Calculations on the Ta_Si defect in Ta6Sr3Si4O26 [P-62m] with r²SCAN with HSE06 band edges (remark: further charges may be stable) yield a (0/+) charge transition level above the VBM of 4.50 eV.
With r²SCAN with HSE06 band edges, we obtain for the Ho_Y defect in CuY3SiS7 [P6_3] (remark: 4f levels left out) a (0/+) charge transition level above the VBM of 0.12 eV and a (0/+) charge transition level below the CBM of 2.63 eV.